Computed values

FeLa6Ni2 (P21/c, monoclinic) by r2SCAN => number of 5d electrons per lanthanum atom in filled states 2.3, centre of gravity of the occupied La 5d states with respect to the Fermi energy -1.48 eV, number of 4f electrons per lanthanum atom in filled states 0.2, centre of gravity of the occupied La 4f states with respect to the Fermi energy -1.28 eV, number of 3d electrons per iron atom in filled states 7.0, centre of gravity of the occupied Fe 3d states with respect to the Fermi energy -1.42 eV
Ca2CuPd (Fm-3m, cubic) by r2SCAN => number of 4d electrons per palladium atom in filled states 9.7, centre of gravity of the occupied Pd 4d states with respect to the Fermi energy -2.92 eV, number of 3d electrons per copper atom in filled states 9.9, centre of gravity of the occupied Cu 3d states with respect to the Fermi energy -2.92 eV
BaCoIn6 (P4/mmm, tetragonal) by r2SCAN => number of 5p electrons per indium atom in filled states 2.2, centre of gravity of the occupied In 5p states with respect to the Fermi energy -3.08 eV
CaLa2Co9 (R-3m) by r2SCAN => number of 5d electrons per lanthanum atom in filled states 2.7, centre of gravity of the occupied La 5d states with respect to the Fermi energy -2.42 eV, number of 4f electrons per lanthanum atom in filled states 0.3, centre of gravity of the occupied La 4f states with respect to the Fermi energy -1.56 eV, number of 3d electrons per cobalt atom in filled states 7.8, centre of gravity of the occupied Co 3d states with respect to the Fermi energy -2.43 eV
F2FeH3K2O8P2 (P21, monoclinic) by r²SCAN+U => number of 3p electrons per potassium atom in filled states 6.0, mean energy of the filled potassium 3p states measured from the valence band edge -10.78 eV, number of 3d electrons per iron atom in filled states 5.5, mean energy of the filled iron 3d states measured from the valence band edge -5.65 eV, number of 1s electrons per hydrogen atom in filled states 0.4, mean energy of the filled hydrogen 1s states measured from the valence band edge -7.64 eV
Cu4Ho3Si4 (Immm, orthorhombic) by r2SCAN => number of 5d electrons per holmium atom in filled states 2.4, centre of gravity of the occupied Ho 5d states with respect to the Fermi energy -2.84 eV, number of 3d electrons per copper atom in filled states 9.7, centre of gravity of the occupied Cu 3d states with respect to the Fermi energy -3.49 eV, number of 3p electrons per silicon atom in filled states 3.2, centre of gravity of the occupied Si 3p states with respect to the Fermi energy -3.00 eV
Zr2NiRuSb2 (I-42d) by r2SCAN => number of 4d electrons per zirconium atom in filled states 3.1, mean energy of the filled zirconium 4d states measured from the valence band edge -2.12 eV, number of 3d electrons per nickel atom in filled states 8.9, mean energy of the filled nickel 3d states measured from the valence band edge -2.19 eV, number of 4d electrons per ruthenium atom in filled states 7.6, mean energy of the filled ruthenium 4d states measured from the valence band edge -2.00 eV
Ca2CuGe4Rh3 (P-4m2, tetragonal) by r2SCAN => number of 4d electrons per rhodium atom in filled states 8.5, centre of gravity of the occupied Rh 4d states with respect to the Fermi energy -2.82 eV, number of 3d electrons per copper atom in filled states 9.7, centre of gravity of the occupied Cu 3d states with respect to the Fermi energy -3.48 eV, number of 4s electrons per germanium atom in filled states 1.5, centre of gravity of the occupied Ge 4s states with respect to the Fermi energy -9.17 eV